Y5AsS4 (I4/m), element: Y / r²SCAN, harmonic, at constant volume / harmonic heat capacity at 298 K by r2SCAN 231 J/(mol K)
Y4BS3 (Cmmm, No. 65) / r²SCAN, harmonic, at constant volume / harmonic heat capacity at 298 K by r2SCAN 179.2 J/(mol K)
B20 RuSi / r²SCAN, harmonic, at constant volume / harmonic heat capacity at 298 K by r2SCAN 42.8 J/(mol K)
titanium gold nitride Ti4Au4N3 (R-3m, No. 166) / r²SCAN, harmonic, at constant volume / harmonic heat capacity at 298 K by r2SCAN 229 J/(mol K)
BaNaBO3 (C2/m, No. 12) / r²SCAN+rVV10, harmonic, at constant volume / harmonic heat capacity at 298 K by r2SCAN 108.0 J/(mol K)
yttrium scandium oxide Y7ScO12 (C2/c, No. 15) / r²SCAN, harmonic, at constant volume / harmonic heat capacity at 298 K by r2SCAN 400 J/(mol K)
mercury beryllium telluride Hg2BeTe3 (Cmc2_1, No. 36) / r²SCAN+rVV10, harmonic, at constant volume / harmonic heat capacity at 298 K by r2SCAN 139.8 J/(mol K)
scandium selenide Sc6Se5 (C2/m, No. 12) / r²SCAN+rVV10, harmonic, at constant volume / harmonic heat capacity at 298 K by r2SCAN 257 J/(mol K)
nickel zinc germanide Ni5Zn2Ge (I4/mmm, No. 139) / r²SCAN, harmonic, at constant volume / harmonic heat capacity at 298 K by r2SCAN 186.4 J/(mol K)
intermetallic Ra2Pd2Au (Cmmm, No. 65) / r²SCAN, harmonic, at constant volume / harmonic heat capacity at 298 K by r2SCAN 123.5 J/(mol K)
Zn3InAlO6 (R3m) / r²SCAN, harmonic, at constant volume / harmonic heat capacity at 298 K by r2SCAN 209 J/(mol K)
Lu2InSi2 (P4/mbm) / r²SCAN, harmonic, at constant volume / harmonic heat capacity at 298 K by r2SCAN 116.0 J/(mol K)